DFT results

Task: estimate the r²SCAN result for HfTaCN (Pmma) (with the lattice vectors of HfZrCN).
Answer: nearest-neighbor distance averaged over all atoms 2.245 Å and average Ta-site bond length (6 nearest neighbors) 2.310 Å